DFT results

[r2SCAN+rVV10 with HSE06 band edges] tetragonal ZnSiAs2 (110)/trigonal CaMg2Bi2 (0001) stack: conduction-band edge of ZnSiAs2 above that of CaMg2Bi2 = 0.41 eV
[r2SCAN+rVV10 with HSE06 band edges] tetragonal ZnSnP2 (110)/tetragonal HgCdTe2 (100) [zincblende (110)] stack: conduction-band edge of ZnSnP2 above that of HgCdTe2 = 1.27 eV
[HSE06 hybrid DFT] cubic InAs (100)/cubic ZnTe (100) stack, coincidence cell 2 (remark: this method missed its lab check): conduction-band edge of InAs above that of ZnTe = -1.93 eV
[HSE06 hybrid DFT] cubic InSb (100)/cubic CdTe (100) stack, coincidence cell 2 (remark: this method missed its lab check): conduction-band edge of InSb above that of CdTe = -0.73 eV
[r2SCAN+rVV10] cubic GaAs (110)/tetragonal CuInS2 (110) stack (remark: this method missed its lab check): conduction-band edge of GaAs above that of CuInS2 = 0.68 eV
[r2SCAN+rVV10 with HSE06 band edges] C2/c Y2MoO6(100) on R-3c LaAlO3(01-12): conduction-band edge of Y2MoO6 above that of LaAlO3 = -1.89 eV